DFT results

With r2SCAN+rVV10, we obtain for K2VAs2 (Ibam) (at 300 K) a κph of 2.2 W/m·K, an isotopically pure lattice thermal conductivity of 2.2 W/m·K, a κph with boundary scattering for 100 nm grains of 1.7 W/m·K, a lattice contribution to the thermal diffusivity of 1.6 mm²/s, a CV of 1.34 MJ/(m³ K) and an anharmonic phonon line width in % of frequency (heat-capacity-weighted average) of 2.1.
Calculations on chalcopyrite ZnSiSb2 (at 300 K) with r2SCAN+rVV10 yield a lattice thermal conductivity κL in the a direction of 22 W/m·K, a b-axis lattice thermal conductivity of 22 W/m·K and a c-axis lattice thermal conductivity of 21 W/m·K.
With DFT-r2SCAN, we obtain for chalcopyrite-type ZnGeP2 (at 600 K) a κph of 18 W/m·K, an isotopically pure lattice thermal conductivity of 19 W/m·K, a κph with boundary scattering for 100 nm grains of 7.3 W/m·K, a lattice contribution to the thermal diffusivity of 9.2 mm²/s, a CV of 2.01 MJ/(m³ K) and an anharmonic phonon line width in % of frequency (heat-capacity-weighted average) of 1.6.
Calculations on CoBO3 (No. 167) (at 300 K) with r2SCAN+U yield a lattice thermal conductivity κL in the a direction of 73 W/m·K, a b-axis lattice thermal conductivity of 73 W/m·K and a c-axis lattice thermal conductivity of 66 W/m·K.
With r2SCAN+rVV10, we obtain for Na4HgAs2 (No. 166) (at 300 K) a κph of 1.9 W/m·K, an isotopically pure lattice thermal conductivity of 1.9 W/m·K, a κph with boundary scattering for 100 nm grains of 1.4 W/m·K, a lattice contribution to the thermal diffusivity of 1.3 mm²/s, a CV of 1.44 MJ/(m³ K) and an anharmonic phonon line width in % of frequency (heat-capacity-weighted average) of 3.3.
Calculations on Sr3MgPdO6 (No. 167) (at 600 K) with DFT-r2SCAN yield a κph of 2.8 W/m·K, an isotopically pure lattice thermal conductivity of 2.8 W/m·K, a κph with boundary scattering for 100 nm grains of 2.4 W/m·K, a lattice contribution to the thermal diffusivity of 0.95 mm²/s, a CV of 2.92 MJ/(m³ K) and an anharmonic phonon line width in % of frequency (heat-capacity-weighted average) of 4.3.
With DFT-r2SCAN, we obtain for Rb2NaRhH6 (No. 164) (at 300 K) a κph of 3.3 W/m·K, an isotopically pure lattice thermal conductivity of 3.3 W/m·K, a κph with boundary scattering for 100 nm grains of 2.5 W/m·K, a lattice contribution to the thermal diffusivity of 2.5 mm²/s, a CV of 1.29 MJ/(m³ K) and an anharmonic phonon line width in % of frequency (heat-capacity-weighted average) of 7.3.
Calculations on Li2SrGeS4 (I-42m) (at 600 K) with DFT-r2SCAN yield a lattice thermal conductivity κL in the a direction of 1.8 W/m·K, a b-axis lattice thermal conductivity of 1.8 W/m·K and a c-axis lattice thermal conductivity of 1.4 W/m·K.
Calculations on GeSiO4 (No. 152) (at 600 K) with DFT-r2SCAN yield a lattice thermal conductivity κL in the a direction of 2.1 W/m·K, a b-axis lattice thermal conductivity of 2.1 W/m·K and a c-axis lattice thermal conductivity of 4.3 W/m·K.
Calculations on ZnS (P3m1) (at 600 K) with DFT-r2SCAN yield a κph of 10 W/m·K, an isotopically pure lattice thermal conductivity of 11 W/m·K, a κph with boundary scattering for 100 nm grains of 5.6 W/m·K, a lattice contribution to the thermal diffusivity of 5.0 mm²/s, a CV of 2.06 MJ/(m³ K) and an anharmonic phonon line width in % of frequency (heat-capacity-weighted average) of 4.0.
Calculations on PdTiO4 (No. 65) (at 300 K) with DFT-r2SCAN yield a κph of 18 W/m·K, an isotopically pure lattice thermal conductivity of 19 W/m·K, a κph with boundary scattering for 100 nm grains of 13 W/m·K, a lattice contribution to the thermal diffusivity of 6.4 mm²/s, a CV of 2.88 MJ/(m³ K) and an anharmonic phonon line width in % of frequency (heat-capacity-weighted average) of 2.6.
With r2SCAN+U, we obtain for Sr3LaMn2W2O12 (No. 1) (at 600 K) a κph of 1.7 W/m·K, an isotopically pure lattice thermal conductivity of 1.7 W/m·K, a κph with boundary scattering for 100 nm grains of 1.5 W/m·K, a lattice contribution to the thermal diffusivity of 0.56 mm²/s, a CV of 2.99 MJ/(m³ K) and an anharmonic phonon line width in % of frequency (heat-capacity-weighted average) of 7.6.